With DFT (r2SCAN), we obtain for CaB8O11(OH)4 [No. 4] a distance to the next valence band of 0.10 eV. With r²SCAN+rVV10, we obtain for KCaBiCl6 [No. 163] a distance to the next valence band of 0.00 eV. With DFT (r2SCAN), we obtain for VIrGe [No. 216] a distance to the next valence band of 0.00 eV. Calculations on Rb2SnAs2S6 [No. 147] with r²SCAN+rVV10 yield a distance to the next valence band of 0.12 eV. With DFT (r2SCAN), we obtain for holmium oxysulfate (Ho2O2(SO4)) [No. 15] a distance to the next valence band of 0.00 eV. With DFT (r2SCAN), we obtain for calcium cyanate (CaC2O2N2) [No. 161] a distance to the next valence band of 0.00 eV. With DFT (r2SCAN), we obtain for Fr2Rb3AtO6 [No. 12] a distance to the next valence band of 0.00 eV. Calculations on C17H10ClN3O2 [No. 2] with r²SCAN+rVV10 yield a distance to the next valence band of 0.02 eV. Calculations on C2H5N11O2 [No. 2] with r²SCAN+rVV10 yield a distance to the next valence band of 0.03 eV. With DFT (r2SCAN), we obtain for Ag2MgSnS4 [No. 82] a distance to the next valence band of 0.13 eV. Calculations on AlTiVO6 [No. 102] with DFT (r2SCAN) yield a distance to the next valence band of 0.22 eV. With r²SCAN+rVV10, we obtain for Zn2SiTe4 [I-42m] a distance to the next valence band of 0.00 eV. Calculations on Rb2PbIn2O6 [No. 12] with DFT (r2SCAN) yield a distance to the next valence band of 0.00 eV. With DFT (r2SCAN), we obtain for Na2C3O2 [C2/c] a distance to the next valence band of 0.00 eV. Calculations on BaYAgSe3 [No. 11] with r²SCAN+rVV10 yield a distance to the next valence band of 0.20 eV. Calculations on Tl2AcSbTe4 [No. 10] with r²SCAN+rVV10 yield a distance to the next valence band of 0.95 eV. With DFT (r2SCAN), we obtain for K2AgGaF6 [No. 225] a distance to the next valence band of 0.00 eV. With r²SCAN+rVV10, we obtain for Ag4AuBr5 [No. 160] a distance to the next valence band of 0.00 eV. Calculations on C12H10Br2 [C2/c] with r²SCAN+rVV10 yield a distance to the next valence band of 0.00 eV. With DFT (r2SCAN), we obtain for CaV2O6 [C222] a distance to the next valence band of 0.02 eV. With r²SCAN+rVV10, we obtain for Rb2HgO [No. 8] a distance to the next valence band of 0.62 eV. With r²SCAN+rVV10, we obtain for Cs3TlHg2Br8 [No. 164] a distance to the next valence band of 0.80 eV. Calculations on PbHClF2 [No. 11] with DFT (r2SCAN) yield a distance to the next valence band of 0.00 eV. With r²SCAN+rVV10, we obtain for GeSbTe3 [R-3] a distance to the next valence band of 0.92 eV. With DFT (r2SCAN), we obtain for Rb2NaReO4 [No. 82] a distance to the next valence band of 2.17 eV. With r²SCAN+rVV10, we obtain for SrSn4Te5 [Immm] a distance to the next valence band of 0.64 eV. With DFT (r2SCAN), we obtain for Cs2KAl3F12 [No. 166] a distance to the next valence band of 0.00 eV. With DFT (r2SCAN), we obtain for oP32-germanium a distance to the next valence band of 0.17 eV. Calculations on Rb2Li2SiO4 [P-1] with DFT (r2SCAN) yield a distance to the next valence band of 0.00 eV. Calculations on cubic silicon diphosphate [No. 205] with DFT (r2SCAN) yield a distance to the next valence band of 0.00 eV. With DFT (r2SCAN), we obtain for barium carbonate (BaCO3) [No. 160] a distance to the next valence band of 1.09 eV. With r²SCAN+rVV10, we obtain for AlWReO8 [No. 156] a distance to the next valence band of 0.00 eV.